First-principles data

formula, space group, theory, volume-normalized absorption cross section of a small nanosphere in water (400–700 nm) [μm²/μm³], volume-normalized absorption cross section of a small nanosphere in water (700–1350 nm) [μm²/μm³]
Sr₂CaPt₇Al₂, "R-3m, no. 166", r2SCAN meta-GGA, 19, 4.6
La₆GeSi₂Br₃, "C2/m, no. 12", r2SCAN+rVV10, 14, 13
Sc3AgZn8, P3m1, r2SCAN meta-GGA, 18, 4.3
YScRhPt, P4mm, r2SCAN meta-GGA, 26, 5.9
YTiGe, "I4/mmm, no. 139", r2SCAN meta-GGA, 15, 5.5
Li₇Sn₂, "Cmmm, no. 65", r2SCAN meta-GGA, 15, 4.7
Ag6ZnGa8, R-3, r2SCAN meta-GGA, 9.4, 2.7
Sr₃Mg₇Ge₄, "C2/m, no. 12", r2SCAN meta-GGA, 12, 4.5
Nb₂CoPt, "P4/mmm, no. 123", r2SCAN meta-GGA, 12, 3.6
Sr₂Au₃ZnAl₄, "P-4m2, no. 115", r2SCAN meta-GGA, 25, 5.2
YRhIrGa₂, "I-4m2, no. 119", r2SCAN meta-GGA, 20, 6.3
Sc6RuIr5, Cmmm, r2SCAN meta-GGA, 21, 3.7